Simulation summary

Calculations on BeHgS$_2$ in R3m with LAK yield a unit-cell volume (hexagonal axes) of 245.5 Å³ and a number of formula units Z of 3.
With r²SCAN, we obtain for SrCaAg$_3$ in Cmcm a unit-cell volume of 535.6 Å³ and a number of formula units Z of 4.
With LDA, we obtain for EuSiCO in P3m1 a unit-cell volume (Z = 1) of 61.40 Å³.
Calculations on rock salt NaBr in Fm$\bar{3}$m with r²SCAN yield a unit-cell volume of 208.7 Å³ and a number of formula units Z of 4.
With r2SCAN-L, we obtain for Sr$_4$IrAg$_3$ in R$\bar{3}$m a unit-cell volume (hexagonal axes, 24 atoms) of 672.4 Å³.
With PBEsol, we obtain for MgFeO$_2$ in P4/mmm a unit-cell volume (4 atoms) of 38.03 Å³.
With PBE, we obtain for N-phase NaNbO$_3$ a unit-cell volume (hexagonal axes, 30 atoms) of 370.9 Å³.
Calculations on Nb$_2$SiN in P4/mmm with r²SCAN yield a unit-cell volume (4 atoms) of 55.54 Å³.
Calculations on CuSe in F$\bar{4}$3m with LDA yield a unit-cell volume of 155.7 Å³ and a number of formula units Z of 4.
With r²SCAN, we obtain for Ce$_2$Ni$_5$B$_4$ in C2/m a unit-cell volume of 268.4 Å³, a number of formula units Z of 2 and a volume per atom of 12.20 Å³.
With r2SCAN+rVV10, we obtain for Cs$_4$Te$_2$Se$_3$S in Pm a unit-cell volume of 373.5 Å³, a number of formula units Z of 1 and a volume per atom of 37.35 Å³.
Calculations on orthorhombic PbPtO2 in Imma, orthorhombic with r2SCAN+rVV10 yield a unit-cell volume of 243.0 Å³ and a number of formula units Z of 4.
With PBEsol, we obtain for Nb4VRh5 in P4/mmm a unit-cell volume of 149.3 Å³ and a number of atoms in the cell of 10.
Calculations on ordered In$_{0.8}$Ga$_{0.2}$P in Cm with GFN1-xTB (tight binding) yield a unit-cell volume of 511.9 Å³ and a number of atoms in the cell of 20.
With SevenNet-l3i5 (machine-learned potential), we obtain for GeSiO$_4$ in P2$_1$ a unit-cell volume of 186.4 Å³ and a number of formula units Z of 2.
With LAK, we obtain for NbPd in P4/mmm a unit-cell volume (2 atoms) of 33.98 Å³.
With r²SCAN, we obtain for Ga$_7$P$_2$As$_2$Sb$_3$ in I$\bar{4}$m2 a unit-cell volume (Z = 2) of 685.2 Å³.
With PET-OMat-S (machine-learned potential), we obtain for ζ-Ta4C3 in R-3m a unit-cell volume (hexagonal axes) of 260.2 Å³ and a number of atoms in the cell of 21.
Calculations on SnPb$_4$SeTe$_4$ in C2/m with GAM yield a unit-cell volume (Z = 2) of 738.9 Å³.
Calculations on In$_2$TeS in P1 with r2SCAN+D3(BJ) yield a unit-cell volume of 115.8 Å³, a number of formula units Z of 1 and a volume per atom of 28.94 Å³.
With LAK, we obtain for K$_2$Mg$_2$Si$_2$O$_7$ in P$\bar{3}$1m a unit-cell volume of 147.9 Å³ and a number of formula units Z of 1.
Calculations on BeCd$_3$Te$_3$Se in R3m with PET-MAD-S 1.6 (machine-learned potential) yield a unit-cell volume (hexagonal axes, 24 atoms) of 718.2 Å³.
Calculations on GaAl$_4$N$_2$P$_3$ in I$\bar{4}$m2 with PBEsol yield a unit-cell volume of 313.8 Å³ and a number of atoms in the cell of 20.
Calculations on LaFeNi in Imma with r²SCAN yield a unit-cell volume (Z = 4) of 209.2 Å³.